- Ag₂H₆Li (P321): GGA-PBEsol cell volume 80.00 Å³, number of formula units Z 1
- SrInSn (P63/mmc): GGA-PBEsol cell volume (Z = 4) 364.4 Å³, volume per atom 30.37 Å³